First-principles data

| compound | space group | case | theory | remark | result | expt. |
|---|---|---|---|---|---|---|
| InNaI4 | No. 14 | - | r2SCAN+rVV10 | - | electron effective mass 1.40 mₑ | - |
| V3MnSe6 | No. 146 | - | r2SCAN | - | d ln M/d ln V 0.48; inverse volume compressibility 79.2 GPa | - |
| Ti6C | No. 162 | - | r2SCAN | - | ρ 4.488 g/cc; average nearest-neighbour interatomic distance 2.104 Å; a-axis lattice constant 5.147 Å; c 4.826 Å; avg. 1NN shell distance (Ti site) 2.104 Å | - |
| RhZrTi4 | No. 123 | at the lattice parameters of Hf4ZrRh | r2SCAN | doubtful | c-axis resistivity scaling figure of merit (ρ0λ) 54.14 10⁻¹⁶ Ω m² | - |
| aramayoite (BiAg3Sb2S6) | - | - | r2SCAN | - | elastic constant C11 69.3 GPa; elastic constant C12 35.0 GPa; elastic constant C13 25.6 GPa; elastic constant C22 54.7 GPa; elastic constant C23 23.6 GPa; elastic constant C33 64.8 GPa | - |
| NiCuIO6 | No. 102 | - | r2SCAN | - | spin polarization of the density of states at the Fermi level -100 % | - |
| Zn7CdSe8 | No. 216 | (110) face, CdZn3Se4 termination above Se, from the bulk band edges | HSE06 | - | surface ionization potential 6.24 eV | - |
| ThHg2Sn | Fm-3m | (100) surface | r2SCAN | - | surface energy per unit area 0.57 J/m^2 | - |
| BiZnSr2P | No. 11 | - | r2SCAN+rVV10 and r2SCAN | - | average ħω_LO 21 meV | - |
| Mg3Li2H8 | No. 64 | - | r2SCAN | - | volume 10.6 Å3/atom | - |
| AuNi | No. 129 | at p = 2 GPa | r2SCAN+rVV10 | - | density of states within about 0.2 eV of the Fermi energy 0.708 states/eV per atom; mean Fermi speed 3.387 10⁵ m/s; electron spin polarization in an energy window around EF -62.37 %; largest atomic spin magnetic moment 0.707 μ_B | - |
| SnZrSr2O6 | No. 25 | - | SevenNet-l3i5 (machine-learned potential) | - | polycrystalline shear modulus in the Voigt-Reuss-Hill approximation 64.95 GPa; VRH Young's modulus 167.8 GPa; Hill-averaged Poisson ratio 0.292; vL (polycrystal) 6.306 km s⁻¹; vt (polycrystal) 3.419 km s⁻¹; elastic-constant Debye temperature TD 467.1 K | - |
| B2 CuPd | - | neutral copper vacancy, Cu-rich | r2SCAN | - | unrelaxed defect formation energy 1.51 eV; ΔM_tot 0.0 μ_B | - |
| Cr2HgS4 | No. 227 | 300 K | r2SCAN | - | size of cubic forces relative to harmonic forces in per cent for classical thermal motion 17; four-phonon scattering as a percentage of all scattering of heat-carrying phonons 8; percentage contribution of tunneling to thermal conductivity 6 | - |
| ZrIn | P4/mmm | - | r2SCAN | - | net magnetic moment μ 0.00 Bohr magnetons per atom | - |
| Al6Ca4O13 | No. 217 | (110) face | r2SCAN | - | surface ionization potential 4.81 eV | - |
| Ni4Hf3As4 | No. 6 | - | r2SCAN | - | net magnetic moment μ 0.00 Bohr magnetons per atom | - |
| In2SbP | I-42d | - | r2SCAN+rVV10 | - | formation energy -0.26 eV atom⁻¹ | - |
| La2O3 | No. 167 | - | HSE06+BSE | - | refractive index at 589 nm including excitonic effects 2.134 | La2O3 (phase not stated): refractive index 1.88 (at 525 nm, approximate, for 500-550 nm) |
| Sr3Si4 | No. 136 | - | r2SCAN | - | closest Si–Si contact distance 2.41 Å; distance between the nearest strontium and silicon atoms 3.09 Å | - |
| Mn2CaO4 | No. 2 | - | r2SCAN+U | - | conduction-band density-of-states effective mass 2.5 mₑ; effective density of states in the conduction band at room temperature 9.9e+19 cm⁻³; splitting between the lowest CB and the next like-spin CB 1.59 eV; effective mass of a hole (m*h) 3.3 mₑ; hole DOS effective mass 7.3 mₑ; valence band effective density of states Nv at room temperature 4.9e+20 cm⁻³ | - |
| hexagonal CdSe(10-10) covered by TiSb2(101) | - | - | r2SCAN+rVV10 | - | minimum distance across the interface d_min 2.67 Å; interfacial dipole -0.604 eV | - |
| In4CdAs4Se | No. 160 | oxygen on the arsenic site, Wyckoff position 3a (0, 0, 0.05) | HSE06 | - | transition level ε(+1/0) measured from the VBM 0.43 eV; transition level ε(+1/0) measured down from the CBM 0.00 eV | - |
| Sr2RhIr3Si4 | P-4m2 | - | r2SCAN | - | formation energy -0.90 eV atom⁻¹ | - |
| PaMgF6 | No. 87 | - | r2SCAN | - | in-plane (ab) electron effective mass 27 mₑ; electron effective mass along [001] 23 mₑ | - |
| ZnCdTeS | No. 160 | (11-20) face | r2SCAN+rVV10 | - | surface ionization potential 5.66 eV | - |
| SbO2F | Cc | C on O's site, site 4a at 0.24 0.38 0.26, in equilibrium with the phases into which the crystal would decompose | r2SCAN with HSE06 band edges | further charges may be stable | defect formation energy of the +2 charge state for EF at the valence band edge 3.64 eV; defect formation energy of the +1 charge state for EF at the valence band edge 6.17 eV; defect formation energy of the 0 charge state for EF at the valence band edge 8.44 eV; defect formation energy of the -1 charge state for EF at the valence band edge 11.24 eV; defect formation energy of the -2 charge state for EF at the valence band edge 14.11 eV | - |
| Tl2PdF6 | No. 164 | - | BEEF-vdW | - | elastic stiffness coefficient c13 9.83 GPa; elastic stiffness coefficient c33 21.70 GPa; elastic stiffness coefficient c44 3.80 GPa; Hill-averaged Poisson ratio 0.356; vL (polycrystal) 1.969 km s⁻¹; vt (polycrystal) 0.930 km s⁻¹ | - |
| TmHg | Pm-3m | - | r2SCAN | - | formation energy -0.58 eV atom⁻¹ | - |
| NaEu4Ba | No. 123 | - | PET-OMat-S (machine-learned potential) | - | frequency of the lowest Γ-point optical mode (negative values denote imaginary frequencies) 26.35 cm^-1 | - |
| C16H14CaN2O4 | No. 15 | - | r2SCAN+rVV10 shifted to the HSE06 gap | - | n(0) 1.82; optical dielectric constant 3.31; n at 589 nm 1.89; zero-frequency electronic birefringence Δn(0) 0.459; birefringence at a wavelength of 589 nm 0.564; Abbe no. 14 | - |
| Fe3RuCu2Al6 | I4mm | - | PET-OMat-S (machine-learned potential) | - | formation energy -0.37 eV atom⁻¹ | - |